DFT results

Compound; Symmetry; Theory; Wire-grid polarizer extinction ratio at 365 nm [dB]; Wire-grid polarizer transmittance at 365 nm [%]
BiSnCo2TaHf; P-4m2, No. 115; Meep, on r2SCAN with the gap of HSE06; 42.8; 62